Calculations on cubic SnGe7 (No. 215) with r²SCAN yield a shear modulus of 48.0 GPa, a Young's modulus of 116 GPa, a Poisson's ratio of 0.20, a density of 5.35 g/cm3, a bulk modulus under hydrostatic loading of 65.1 GPa and an A^U of 0.31.

Calculations on C3H5N3O2 (Pna21) with r2SCAN+rVV10 yield an energy above the convex hull of 161 meV per atom, a crystal binding energy relative to isolated atoms of 4.64 eV atom⁻¹ and a density of 1.66 g/cm3.

With r2SCAN+rVV10 and r2SCAN, we obtain for monoclinic C12H24Br2CaN6O7 (No. 5) a C11 of 36.0 GPa, a C12 of 13.8 GPa, a C13 of 14.0 GPa, a C22 of 20.4 GPa, a C23 of 15.5 GPa and a C33 of 24.0 GPa.

Calculations on tetragonal MgHg2CdTe4 (No. 121) with r2SCAN + SOC (remark: The undoped crystal's own electrons and holes change the coefficient by 10 μV/K or more up to 10¹⁸ per cm³ at 600 K and up to 10¹⁹ at 900 K, and the second set's often at heavier doping and lower temperature too. Those values, of which some even have their sign reversed, hang on the gap, and on giving electrons and holes the same relaxation time. r2SCAN usually makes a gap too narrow. HSE06 gives these bands a gap of 0.85 eV) yield a Seebeck coefficient S of the undoped material at 300 K of -663 μV/K, a Seebeck coefficient S of the undoped material at 600 K of -319 μV/K and a Seebeck coefficient S of the undoped material at 900 K of -209 μV/K.

Calculations on an orthorhombic BaMg5Sn2(110) slab (No. 71) with r²SCAN yield a specific surface energy of 0.65 J/m2.

Calculations on tetragonal YbZnN (No. 129) with r²SCAN yield a modulus of the Yb atomic spin moment with SO coupling of 0.51 μ_B.

Calculations on monoclinic Sr2Ga2Al (No. 12) with r²SCAN yield a 400–700 nm absorption cross section per volume of a sphere in water in the small-particle limit of 15 μm²/μm³ and a 700–1350 nm absorption cross section per volume of a sphere in water in the small-particle limit of 5.5 μm²/μm³.

Calculations on rhombohedral Tm2(CN2)3 (No. 167) with r²SCAN yield a conduction-band effective mass of 1.84 m_e.

Calculations on trigonal Y3Ga5SiO14 (No. 143) with r²SCAN yield an energy separation ΔE to the next valence band of 0.00 eV.

With r²SCAN, we obtain for tetragonal Sc4RhIn3 (No. 123) an electric field gradient (EFG) Vzz at rhodium nuclei of 2.92 ×10²¹ V/m² and an asymmetry parameter η of the Rh EFG tensor of 0.00.

Calculations on holes in MgB2O4 (C2/c) with r2SCAN + SOC yield a S (300 K, doping 1e+18 cm⁻³) of 777 μV/K, a S (300 K, doping 1e+19 cm⁻³) of 578 μV/K, a S (300 K, doping 1e+20 cm⁻³) of 380 μV/K and a S (300 K, doping 1e+21 cm⁻³) of 186 μV/K.

Calculations on RhPd2Ga8 (C2/m) with r²SCAN yield a Rh 4d partial density of states at the Fermi level per eV per Rh atom of 0.33, a Pd 4d partial density of states at the Fermi level per eV per Pd atom of 0.22, a Ga 4s partial density of states at the Fermi level per eV per Ga atom of 0.068 and a Ga 4p partial density of states at the Fermi level per eV per Ga atom of 0.26.